Simulation summary

Within PET-OMat-S (machine-learned potential), CeSc2In3 (P4/mmm) is found to have a cell volume V of 144.3 Å³, a number of atoms in the cell of 6 and a volume per atom of 24.06 Å³.
ε-Fe₃N was studied in PET-OMat-S (machine-learned potential), where its cell volume V equals 80.79 Å³ and its number of formula units Z equals 2.
S₇SeSn₂Ta₂ (P3m1) was studied in r2SCAN+rVV10, where its cell volume V equals 259.3 Å³ and its number of formula units Z equals 1.
O₈P₂SrZr (C2/m) was studied in r²SCAN, where its cell volume V (Z = 2) equals 335.6 Å³.